AlNbO3 [P-62m] / r²SCAN / magnetization M: 0.00 μB/atom
Zr2Co2Pd [P4/mbm] / r²SCAN / magnetization M: 0.00 μB/atom